Calculated properties

With r²SCAN+rVV10, we obtain for monoclinic CsScGeS₃ (#11) (calculated at 300 K) a median free path (heat carriers) of 11 nm, a median speed (heat carriers) of 2.0 km/s and a median lifetime (heat carriers) of 7.2 ps. With r²SCAN, we obtain for Sr3MnN3 (Cmcm) (at 600 K) a median free path (heat carriers) of 14 nm, a median speed (heat carriers) of 2.5 km/s and a median lifetime (heat carriers) of 4.3 ps. Calculations on monoclinic BaSnTe₂ (#14) (calculated at 300 K) with r²SCAN+rVV10 yield a median free path (heat carriers) of 5.8 nm, a median speed (heat carriers) of 1.2 km/s and a median lifetime (heat carriers) of 5.9 ps. Calculations on orthorhombic SrHgGeSe₄ (#40) (calculated at 300 K) with r²SCAN+rVV10 yield a median free path (heat carriers) of 5.3 nm, a median speed (heat carriers) of 1.3 km/s and a median lifetime (heat carriers) of 4.7 ps. With r²SCAN+U, we obtain for monoclinic Mg₄NiO₅ (#12) (calculated at 300 K) a median free path (heat carriers) of 67 nm, a median speed (heat carriers) of 5.2 km/s and a median lifetime (heat carriers) of 13 ps. Calculations on skippenite (Bi₂TeSe₂) (#166) (calculated at 600 K) with r²SCAN+rVV10 yield a median free path (heat carriers) of 11 nm, a median speed (heat carriers) of 1.4 km/s and a median lifetime (heat carriers) of 7.7 ps. With r²SCAN+rVV10, we obtain for orthorhombic CaSn₄Te₅ (#71) (calculated at 300 K) a median free path (heat carriers) of 3.1 nm, a median speed (heat carriers) of 1.4 km/s and a median lifetime (heat carriers) of 1.9 ps. With r²SCAN+U, we obtain for Na3Li3Cr2F12 (Ia-3d) (at 300 K) a median free path (heat carriers) of 12 nm, a median speed (heat carriers) of 2.8 km/s and a median lifetime (heat carriers) of 4.3 ps. With r²SCAN, we obtain for monoclinic Sc₃ZrO₆ (#11) (calculated at 600 K) a median free path (heat carriers) of 8.2 nm, a median speed (heat carriers) of 3.8 km/s and a median lifetime (heat carriers) of 2.4 ps. Calculations on Nb2O3 (C2/c) (at 600 K) with r²SCAN yield a median free path (heat carriers) of 32 nm, a median speed (heat carriers) of 3.8 km/s and a median lifetime (heat carriers) of 7.1 ps. With r²SCAN, we obtain for orthorhombic Cr₃C₂ (calculated at 300 K) a median free path (heat carriers) of 38 nm, a median speed (heat carriers) of 4.4 km/s and a median lifetime (heat carriers) of 7.6 ps. Calculations on CuNi3O4 (Cmmm) (at 600 K) with r²SCAN+U yield a median free path (heat carriers) of 28 nm, a median speed (heat carriers) of 3.3 km/s and a median lifetime (heat carriers) of 6.6 ps. With r²SCAN+U, we obtain for monoclinic MnIn₂F₈ (#12) (calculated at 300 K) a median free path (heat carriers) of 7.8 nm, a median speed (heat carriers) of 2.4 km/s and a median lifetime (heat carriers) of 3.0 ps. Calculations on Nd2HfS5 (Pnma) (at 300 K) with r²SCAN yield a median free path (heat carriers) of 40 nm, a median speed (heat carriers) of 2.4 km/s and a median lifetime (heat carriers) of 15 ps. With r²SCAN, we obtain for Ta2O5 (Cmcm) (at 600 K) a median free path (heat carriers) of 13 nm, a median speed (heat carriers) of 2.6 km/s and a median lifetime (heat carriers) of 5.1 ps. With r²SCAN+rVV10, we obtain for monoclinic LaInS₃ (#11) (calculated at 300 K) a median free path (heat carriers) of 26 nm, a median speed (heat carriers) of 2.1 km/s and a median lifetime (heat carriers) of 13 ps. With r²SCAN, we obtain for hexagonal Gd₃CuGeS₇ (#173) (calculated at 300 K) a median free path (heat carriers) of 52 nm, a median speed (heat carriers) of 2.4 km/s and a median lifetime (heat carriers) of 16 ps. With r²SCAN, we obtain for monoclinic Ca₂Mg(BO₃)₂ (#12) (calculated at 300 K) a median free path (heat carriers) of 6.3 nm, a median speed (heat carriers) of 4.0 km/s and a median lifetime (heat carriers) of 1.4 ps. With r²SCAN, we obtain for chalcocyanite (CuSO₄) (calculated at 300 K) a median free path (heat carriers) of 12 nm, a median speed (heat carriers) of 2.7 km/s and a median lifetime (heat carriers) of 3.9 ps. Calculations on monoclinic In₂Se₂S (#12) (calculated at 600 K) with r²SCAN+rVV10 yield a median free path (heat carriers) of 15 nm, a median speed (heat carriers) of 1.7 km/s and a median lifetime (heat carriers) of 7.4 ps. With r²SCAN, we obtain for monoclinic GaAl₂P₃ (#9) (calculated at 300 K) a median free path (heat carriers) of 370 nm, a median speed (heat carriers) of 3.9 km/s and a median lifetime (heat carriers) of 89 ps. With r²SCAN, we obtain for scheelite-type YVO₄ (calculated at 600 K) a median free path (heat carriers) of 11 nm, a median speed (heat carriers) of 3.4 km/s and a median lifetime (heat carriers) of 2.6 ps. With r²SCAN, we obtain for HfF4 (P21/c) (at 300 K) a median free path (heat carriers) of 24 nm, a median speed (heat carriers) of 2.9 km/s and a median lifetime (heat carriers) of 7.8 ps. With r²SCAN, we obtain for rhombohedral SrZr(BO₃)₂ (#148) (calculated at 300 K) a median free path (heat carriers) of 16 nm, a median speed (heat carriers) of 3.0 km/s and a median lifetime (heat carriers) of 5.3 ps. Calculations on cubic NbCoSn (#216) (calculated at 300 K) with r²SCAN yield a median free path (heat carriers) of 57 nm, a median speed (heat carriers) of 3.0 km/s and a median lifetime (heat carriers) of 14 ps. Calculations on monoclinic SrLaNiRuO₆ (#7) (calculated at 600 K) with r²SCAN+U yield a median free path (heat carriers) of 26 nm, a median speed (heat carriers) of 3.0 km/s and a median lifetime (heat carriers) of 6.2 ps. With r²SCAN, we obtain for rhombohedral Na₃VO₃S (#161) (calculated at 300 K) a median free path (heat carriers) of 7.8 nm, a median speed (heat carriers) of 2.5 km/s and a median lifetime (heat carriers) of 2.6 ps. With r²SCAN, we obtain for cubic Ba₂CaSeO₆ (#225) (calculated at 300 K) a median free path (heat carriers) of 44 nm, a median speed (heat carriers) of 2.9 km/s and a median lifetime (heat carriers) of 12 ps. With r²SCAN+rVV10, we obtain for rhombohedral BiSbTe₃ (#160) (calculated at 300 K) a median free path (heat carriers) of 21 nm, a median speed (heat carriers) of 1.3 km/s and a median lifetime (heat carriers) of 17 ps. With r²SCAN+rVV10, we obtain for cubic ordered In₀.₂₅Ga₀.₇₅Sb (#215) (calculated at 300 K) a median free path (heat carriers) of 210 nm, a median speed (heat carriers) of 2.1 km/s and a median lifetime (heat carriers) of 100 ps. Calculations on sulvanite-type Cu₃TaSe₄ (calculated at 300 K) with r²SCAN yield a median free path (heat carriers) of 150 nm, a median speed (heat carriers) of 1.8 km/s and a median lifetime (heat carriers) of 75 ps. With r²SCAN+U, we obtain for triclinic La₄FeGa₃O₁₂ (#2) (calculated at 300 K) a median free path (heat carriers) of 38 nm, a median speed (heat carriers) of 3.0 km/s and a median lifetime (heat carriers) of 12 ps.